DFT results

DFT (PBEsol) run on Mg7S3Te4 (R3m) finished: conventional cell volume (hexagonal axes) = 1191 Å³, number of atoms in the cell = 42, volume per atom = 28.35 Å³
DFT (r2SCAN) run on cubic Cs₂TeBrF₆ (Fm3̄m) finished: conventional cell volume (Z = 4) = 987.0 Å³
PBE+D3(BJ) run on WSeS (P-3m1) finished: conventional cell volume (Z = 4) = 223.2 Å³, volume per atom = 18.60 Å³
DFT (PBE) run on BaCa2Ti3O9 (Cmmm) finished: conventional cell volume = 367.4 Å³, number of formula units Z = 2
DFT (r2SCAN) run on BaNi5Ga3 (Pmma) finished: conventional cell volume (18 atoms) = 288.0 Å³
DFT (r2SCAN) run on ZnInRhO4 (Imma) finished: conventional cell volume = 331.5 Å³, number of formula units Z = 4
BEEF-vdW run on monoclinic In₂CaSiGe (C2/m) finished: conventional cell volume (20 atoms) = 515.3 Å³
GFN1-xTB (tight binding) run on orthorhombic Pb₅STe₃Se (Imm2) finished: conventional cell volume = 555.4 Å³, number of atoms in the cell = 20
hybrid DFT (HSE06) run on monoclinic Sr₃NF₃ (P2₁/m) finished: conventional cell volume = 262.3 Å³, number of formula units Z = 2
rev-vdW-DF2 run on tetragonal WKN₂ (P4/nmm) finished: conventional cell volume (8 atoms) = 130.0 Å³
rev-vdW-DF2 run on rhombohedral GeSn₂C₂ (R3m) finished: conventional cell volume (hexagonal axes) = 546.6 Å³, number of atoms in the cell = 30
DFT (r2SCAN) run on rhombohedral Rb₂SbSiF₉ (R3m) finished: conventional cell volume (hexagonal axes) = 601.4 Å³, number of atoms in the cell = 39
hybrid DFT (HSE06) run on hexagonal InSc₄N₃ (P6₃/mmc) finished: conventional cell volume = 225.4 Å³, number of formula units Z = 2
PET-OMat-S (machine-learned potential) run on hexagonal LiBaSi (P6₃/mmc) (remark: doubtful: it relaxed to a cell whose proportions differ from the given one's by over 8%) finished: conventional cell volume (Z = 2) = 171.9 Å³
DFT (r2SCAN) run on orthorhombic CdCaO₂ (Pnma) finished: conventional cell volume = 218.3 Å³, number of atoms in the cell = 16
DFT (PBEsol) run on rhombohedral Pt₄Tc₃B₂ (R3̄m) finished: conventional cell volume (hexagonal axes) = 343.7 Å³, number of formula units Z = 3
AM05 run on CaCu5-type Co₅La finished: conventional cell volume (6 atoms) = 82.22 Å³
SG4 run on triclinic GaSnCsF₆ (P1) finished: conventional cell volume (9 atoms) = 169.1 Å³, volume per atom = 18.79 Å³
DFT (r2SCAN) run on monoclinic TaLaSr₂O₆ (Pc) finished: conventional cell volume (Z = 2) = 299.4 Å³, volume per atom = 14.97 Å³
DFT (PBEsol) run on tetragonal SnTiO₄ (I4₁/a) finished: conventional cell volume (24 atoms) = 255.2 Å³
r²SCAN+D4 run on monoclinic Cu₄SI₂ (C2) finished: conventional cell volume = 306.3 Å³, number of atoms in the cell = 14
DFT (r2SCAN) run on trigonal Nb₂MgSr₃O₉ (P3̄m1) finished: conventional cell volume = 192.8 Å³, number of atoms in the cell = 15, volume per atom = 12.85 Å³
DFT (PBEsol) run on YSc5WO12 (P1) finished: conventional cell volume = 219.4 Å³, number of formula units Z = 1
DFT (r2SCAN) run on monoclinic Zn₂Pd₈Rh (C2/m) finished: conventional cell volume (Z = 2) = 319.7 Å³
DFT-LDA run on tetragonal GaTi₂Ge (P4/mmm) finished: conventional cell volume = 58.60 Å³, number of atoms in the cell = 4
DFT (r2SCAN) run on tetragonal RhV₇ (I4/mmm) finished: conventional cell volume (Z = 2) = 211.4 Å³
DFT (r2SCAN) run on garnet-type La₂Sr₃Ge₃O₁₂ finished: conventional cell volume (Z = 8) = 2413 Å³, volume per atom = 15.08 Å³
MACE-MPA-0 (machine-learned potential) run on orthorhombic TaLa₃O₇ (C222₁) finished: conventional cell volume = 681.4 Å³, number of formula units Z = 4
PET-OMAD-S (machine-learned potential) run on cubic Ca₄SeO₃ (Pm3̄m) finished: conventional cell volume (8 atoms) = 136.6 Å³, volume per atom = 17.08 Å³
PBE+D2 run on orthorhombic NbLi₃Te₂S₂ (Cmm2) finished: conventional cell volume = 471.6 Å³, number of atoms in the cell = 16
DFT (PBEsol) run on hexagonal Ti₂Te (P6₃/mmc) finished: conventional cell volume (Z = 2) = 116.5 Å³
DFT (r2SCAN) run on tetragonal PdVNb₂ (P4/mmm) finished: conventional cell volume = 64.36 Å³, number of formula units Z = 1